Computed values

[r2SCAN+U] AgCoRhF6 in P312: cell volume = 126.8 Å³, number of formula units Z = 1
[DFT-PBEsol] MgZnO2 in C2/m: unit-cell volume = 229.1 Å³, number of formula units Z = 6, volume per atom = 9.546 Å³
[SevenNet-l3i5 (machine-learned potential)] cadmium titanate (CdTiO₃) in R32: volume of the unit cell (hexagonal axes, Z = 6) = 368.0 Å³
[DFT-r2SCAN] Li₂CoFeO₄ in P2/m: unit cell volume = 67.84 Å³, number of formula units Z = 1
[r2SCAN+rVV10] Cr₁₂SnSi₃ in Fm-3: unit cell volume = 750.8 Å³, number of atoms in the cell = 64
[DFT-PBEsol] AlZn2SbSO5 in P1: conventional cell volume (Z = 1) = 118.4 Å³, volume per atom = 11.84 Å³
[DFT-r2SCAN] La(OH)2Cl in Pnma: conventional cell volume (Z = 4) = 319.9 Å³
[DFT-PBEsol] Sc₂Fe₇ in C2/m: conventional cell volume = 231.2 Å³, number of atoms in the cell = 18
[DFT-r2SCAN] Mo₂CoNiPt₃ in P2₁/m: volume of the conventional unit cell = 197.5 Å³, number of atoms in the cell = 14, volume per atom = 14.11 Å³
[DFT-r2SCAN] Tb₂W₂C₃ in C2/m: unit-cell volume (Z = 2) = 208.2 Å³, volume per atom = 14.87 Å³
[DFT-r2SCAN] Ba₃Mg₂Cu₂Bi₄ in P-3m1: unit-cell volume = 355.4 Å³, number of formula units Z = 1
[Hartree-Fock] CO2 in I-42d: conventional cell volume (12 atoms) = 89.10 Å³